{"formula": "Ag7In3", "sg": "C2/m", "xc": "GGA-PBEsol", "conventional cell volume (20 atoms) [Å³]": 360.8}
{"formula": "PdGe2", "sg": "C2/m", "xc": "SG4", "conventional cell volume (12 atoms) [Å³]": 204.6, "volume per atom [Å³]": 17.05}